{"formula": "YPS4", "sg": "I-4", "case": "in the unit cell of InPS4", "xc": "PBEsol", "harmonic mean of the directional hole effective masses [m_0]": 1.545, "elastic constant C11 [GPa]": 45.94, "elastic constant C12 [GPa]": 29.16, "elastic constant C13 [GPa]": 25.28, "elastic constant C33 [GPa]": 10.96}